Pt (100)/ML MoSi2N4 by r2SCAN+rVV10 → unrelaxed W_sep 0.575 J/m2, height of the monolayer above the substrate surface 2.97 Å, contact work function 5.795 eV, vacuum level shift on adding the 2D layer -1.034 eV
monolayer Sb2Te3 on Cd(0001) by r2SCAN+rVV10 → unrelaxed W_sep 0.489 J/m2, height of the monolayer above the substrate surface 3.19 Å, contact work function 3.89 eV, vacuum level shift on adding the 2D layer 0.270 eV
Sc (10-10)/ML TiS3 by r2SCAN+rVV10 (remark: the sheet didn't stay whole) → unrelaxed W_sep 4.445 J/m2, contact work function 3.722 eV, vacuum level shift on adding the 2D layer 1.149 eV
monolayer MoSSe (S side down) on graphite by r2SCAN+rVV10 → unrelaxed W_sep 0.325 J/m2, height of the monolayer above the substrate surface 3.494 Å, contact work function 4.260 eV, vacuum level shift on adding the 2D layer -0.371 eV
graphite/ML antimonene by r2SCAN+rVV10 → unrelaxed W_sep 0.250 J/m2, height of the monolayer above the substrate surface 3.68 Å, contact work function 4.31 eV, vacuum level shift on adding the 2D layer 0.326 eV
Al (111)/ML PbI2 by r2SCAN+rVV10 → unrelaxed W_sep 0.242 J/m2, height of the monolayer above the substrate surface 3.651 Å, contact work function 4.168 eV, vacuum level shift on adding the 2D layer -0.099 eV
monolayer MoSe2 on Nb2CS2 by r2SCAN+rVV10 → unrelaxed W_sep 0.375 J/m2, height of the monolayer above the substrate surface 3.148 Å, contact work function 5.790 eV, vacuum level shift on adding the 2D layer -0.306 eV
monolayer PdS2 on Cu(111) by r2SCAN+rVV10 (remark: the sheet didn't stay whole) → unrelaxed W_sep 1.67 J/m2, height of the monolayer above the substrate surface 2.06 Å, contact work function 4.94 eV, vacuum level shift on adding the 2D layer 0.217 eV
monolayer BiOI on Ga(010) by r2SCAN+rVV10 → unrelaxed W_sep 0.263 J/m2, height of the monolayer above the substrate surface 3.49 Å, contact work function 4.89 eV
monolayer WSi2N4 on TiS2 by r2SCAN+rVV10 → unrelaxed W_sep 0.306 J/m2, height of the monolayer above the substrate surface 3.31 Å, contact work function 5.91 eV, vacuum level shift on adding the 2D layer -0.713 eV
TaSe2/ML GeS by r2SCAN+rVV10 → unrelaxed W_sep 0.313 J/m2, height of the monolayer above the substrate surface 3.216 Å, contact work function 5.589 eV, vacuum level shift on adding the 2D layer -0.271 eV
monolayer ZrNCl on Co(10-10) by r2SCAN+rVV10 → unrelaxed W_sep 0.439 J/m2, height of the monolayer above the substrate surface 2.692 Å, contact work function 4.842 eV, vacuum level shift on adding the 2D layer -0.142 eV
Hf (0001)/ML WS2 by r2SCAN+rVV10 → unrelaxed W_sep 2.665 J/m2, height of the monolayer above the substrate surface 1.801 Å, contact work function 4.570 eV, vacuum level shift on adding the 2D layer -0.014 eV
Ti2CCl2/ML MoTe2 by r2SCAN+rVV10 → unrelaxed W_sep 0.272 J/m2, height of the monolayer above the substrate surface 3.62 Å, contact work function 4.48 eV, vacuum level shift on adding the 2D layer 0.0752 eV